With r²SCAN with HSE06 band edges, we obtain for interstitial Cu in Li4SeO5 (C2/c) (remark: further charges may be stable) a transition level (+/-) above E$_v$ of 3.46 eV and a transition level (+/-) below E$_c$ of 1.35 eV.

Calculations on the H$_{\mathrm{i}}$ defect in Mg$_6$Se$_5$S (C2/m, no. 12) with DD-RSH-CAM yield a transition level (+/-) above E$_v$ of 2.54 eV and a transition level (+/-) below E$_c$ of 0.70 eV.

With DFT-HSE06, we obtain for Ca vacancy in CaSc2O4 (Fd-3m) a transition level (4+/3+) above E$_v$ of 1.14 eV, a transition level (4+/3+) below E$_c$ of 4.43 eV, a double acceptor level (-/2-) above E$_v$ of 1.38 eV and a double acceptor level (-/2-) below E$_c$ of 4.19 eV.

Calculations on the In$_{\mathrm{Cd}}$ defect in Cd$_2$ZnS$_3$ (Imm2, no. 44) with DD-RSH-CAM yield a donor level (+/0) above E$_v$ of 2.93 eV and a donor level (+/0) below E$_c$ of 0.03 eV.

Calculations on the Cu$_{\mathrm{i}}$ defect in P$_4$ON$_6$ (Pnnm, no. 58) with DFT-HSE06 (remark: further charges may be stable) yield a double donor level (2+/+) above E$_v$ of 0.33 eV, a double donor level (2+/+) below E$_c$ of 5.69 eV, a transition level (+/-) above E$_v$ of 3.64 eV and a transition level (+/-) below E$_c$ of 2.38 eV.

With DFT-HSE06, we obtain for the V$_{\mathrm{Ba}}$ defect in BaAu$_2$SnS$_4$ (C222$_1$, no. 20) an acceptor level (0/-) above E$_v$ of 0.05 eV, an acceptor level (0/-) below E$_c$ of 1.43 eV, a double acceptor level (-/2-) above E$_v$ of 0.20 eV and a double acceptor level (-/2-) below E$_c$ of 1.28 eV.

With r²SCAN with HSE06 band edges, we obtain for the Cl$_{\mathrm{O}}$ defect in Bi$_2$P$_4$O$_{13}$ (C2/c, no. 15) (at (0.11, 0.49, 0.39), Wyckoff 8f) (remark: further charges may be stable) a transition level (+/-) above E$_v$ of 3.74 eV and a transition level (+/-) below E$_c$ of 2.60 eV.

With DFT-HSE06, we obtain for Y on Mo's site in Y2MoO3(SeO3)3 (P-1) a transition level (2+/-) above E$_v$ of 1.75 eV, a transition level (2+/-) below E$_c$ of 2.43 eV, a transition level (-/3-) above E$_v$ of 3.02 eV and a transition level (-/3-) below E$_c$ of 1.16 eV.

With PBE0, we obtain for Al on La's site next to Sr on La's site in hexagonal La2O3 (P-3m1) an acceptor level (0/-) above E$_v$ of 1.22 eV.

With DFT-HSE06, we obtain for the Cr$_{\mathrm{Zn}}$ defect in ordered Cd$_{0.2}$Zn$_{0.8}$Se (R3m, no. 160) (at (0, 0, 0.8), Wyckoff 3a) a donor level (+/0) above E$_v$ of 0.22 eV, a donor level (+/0) below E$_c$ of 1.68 eV, an acceptor level (0/-) above E$_v$ of 1.88 eV and an acceptor level (0/-) below E$_c$ of 0.02 eV.

With DFT-r2SCAN, we obtain for the V$_{\mathrm{Hf}}$-H$_{\mathrm{i}}$ associate in ordered Hf$_{0.5}$Zr$_{0.5}$O$_2$ (Pc, no. 7) (ordered alloy) (remark: the host may rearrange around v_Hf–H_i(+2); a lower state of v_Hf–H_i(+2) may be missing; the host may rearrange around v_Hf–H_i(+1)) a double donor level (2+/+) above E$_v$ of 0.03 eV.

With r²SCAN with HSE06 band edges, we obtain for Al on Ge's site in BaCu6Ge2S8 (Pbcm) (site 4d at 0.46 0.96 0.25) an acceptor level (0/-) above E$_v$ of 0.09 eV and an acceptor level (0/-) below E$_c$ of 2.00 eV.

Calculations on the Si$_{\mathrm{S}}$ defect in La$_3$AgSiS$_7$ (P6$_3$, no. 173) (Wyckoff position 6c at (0.09, 0.26, 0.52)) with r²SCAN with HSE06 band edges (remark: further charges may be stable) yield a double acceptor level (-/2-) above E$_v$ of 2.38 eV and a double acceptor level (-/2-) below E$_c$ of 0.42 eV.

With DFT-HSE06, we obtain for the H$_{\mathrm{i}}$ defect in BiCuPtS$_3$ (P2$_1$2$_1$2$_1$, no. 19) a transition level (+/-) above E$_v$ of 1.12 eV and a transition level (+/-) below E$_c$ of 0.16 eV.

With r²SCAN with HSE06 band edges, we obtain for the H$_{\mathrm{i}}$ defect in Cu$_2$Al$_2$Se$_3$S (C2, no. 5) a transition level (+/-) above E$_v$ of 0.98 eV and a transition level (+/-) below E$_c$ of 1.48 eV.

With DFT-HSE06, we obtain for interstitial H in LaS2 (Pnma) a donor level (+/0) above E$_v$ of 1.29 eV and a donor level (+/0) below E$_c$ of 0.02 eV.

Calculations on the O$_{\mathrm{i}}$ defect in ordered Sn$_{0.25}$Ge$_{0.75}$O$_2$ (Immm, no. 71) with r²SCAN with HSE06 band edges yield a donor level (+/0) above E$_v$ of 1.00 eV, a donor level (+/0) below E$_c$ of 2.27 eV, a transition level (0/2-) above E$_v$ of 3.22 eV and a transition level (0/2-) below E$_c$ of 0.06 eV.

With DD-RSH-CAM, we obtain for the Sn$_{\mathrm{Sr}}$ defect in tetragonal strontium stannate (remark: further charges may be stable) a transition level (2+/0) above E$_v$ of 3.07 eV and a transition level (2+/0) below E$_c$ of 1.75 eV.

Calculations on the Ge$_{\mathrm{Si}}$ defect in Ge$_2$SiS$_4$ (P2$_1$/c, no. 14) with DFT-HSE06 yield a transition level (0/2-) above E$_v$ of 2.17 eV and a transition level (0/2-) below E$_c$ of 0.88 eV.

With DFT-HSE06, we obtain for the Al$_{\mathrm{Zn}}$ defect in Zn$_2$SnSe$_4$ (I$\bar{4}$, no. 82) (Wyckoff position 2c at (0, 0.5, 0.25)) a donor level (+/0) above E$_v$ of 1.75 eV and a donor level (+/0) below E$_c$ of 0.02 eV.

Calculations on a substitutional vanadium impurity at the tin site in pyrite-type stannic oxide with r²SCAN with HSE06 band edges (remark: further charges may be stable) yield a donor level (+/0) above E$_v$ of 1.64 eV and a donor level (+/0) below E$_c$ of 0.93 eV.

Calculations on the Si$_{\mathrm{Sc}}$ defect in BaSc$_2$Si$_3$O$_{10}$ (P2$_1$/m, no. 11) with r²SCAN with HSE06 band edges (remark: further charges may be stable) yield a transition level (+/-) above E$_v$ of 4.72 eV and a transition level (+/-) below E$_c$ of 2.12 eV.

Calculations on the P$_{\mathrm{N}}$ defect in aluminum nitride (P4$_2$/mnm, no. 136) with DFT-HSE06 (remark: further charges may be stable) yield a donor level (+/0) above E$_v$ of 0.95 eV and a donor level (+/0) below E$_c$ of 4.25 eV.

With DFT-HSE06, we obtain for the Eu$_{\mathrm{Na}}$ defect in Na$_4$CdU$_3$N$_8$ (R$\bar{3}$m, no. 166) (at (0, 0, 0), Wyckoff 3a) (remark: further charges may be stable) a transition level (2+/0) above E$_v$ of 1.22 eV and a transition level (2+/0) below E$_c$ of 1.06 eV.

With r²SCAN with HSE06 band edges, we obtain for the V$_{\mathrm{Te}}$ defect in CuGaTeS (Cc, no. 9) (remark: further charges may be stable) a transition level (2+/0) above E$_v$ of 0.24 eV, a transition level (2+/0) below E$_c$ of 1.38 eV, a transition level (0/2-) above E$_v$ of 1.13 eV and a transition level (0/2-) below E$_c$ of 0.50 eV.

Calculations on the La$_{\mathrm{Ca}}$ defect in Ca$_5$Bi$_3$F (I4/mcm, no. 140) (Wyckoff position 4c at (0, 0, 0)) with DFT-HSE06 yield a donor level (+/0) above E$_v$ of 0.42 eV and a donor level (+/0) below E$_c$ of 0.00 eV.

With r²SCAN+rVV10 with HSE06 band edges, we obtain for S vacancy in BaLaAgSe2S (Cmcm) (remark: further charges may be stable) a transition level (2+/0) above E$_v$ of 0.95 eV and a transition level (2+/0) below E$_c$ of 1.36 eV.

With DFT-HSE06, we obtain for P on Si's site in SrHfSi3O9 (P-6c2) a transition level (+/-) above E$_v$ of 5.13 eV and a transition level (+/-) below E$_c$ of 1.42 eV.

Calculations on the Mg$_{\mathrm{In}}$ defect in Cu$_2$In$_2$SeS$_3$ (C2, no. 5) with DFT-HSE06 yield an acceptor level (0/-) above E$_v$ of 0.05 eV and an acceptor level (0/-) below E$_c$ of 1.04 eV.

With PBE0, we obtain for Sn on Hf's site next to interstitial Cu in monoclinic HfO2 (P21/c) a triple donor level (3+/2+) above E$_v$ of 0.98 eV, a double donor level (2+/+) above E$_v$ of 2.80 eV and a transition level (+/-) above E$_v$ of 4.53 eV.

With r²SCAN+rVV10 with HSE06 band edges, we obtain for Te vacancy in rock-salt SrTe (Fm-3m) (remark: further charges may be stable) a double donor level (2+/+) above E$_v$ of 1.01 eV, a double donor level (2+/+) below E$_c$ of 1.43 eV, a donor level (+/0) above E$_v$ of 2.05 eV and a donor level (+/0) below E$_c$ of 0.40 eV.

Calculations on the Cu$_{\mathrm{i}}$ defect in indium(III) arsenide with r²SCAN+rVV10 with HSE06 band edges yield a donor level (+/0) above E$_v$ of 0.42 eV and a donor level (+/0) below E$_c$ of 0.00 eV.